Ni3ZnC (Pm-3m, No. 221) by r2SCAN+rVV10 -> unit cell volume (5 atoms) 51.54 Å³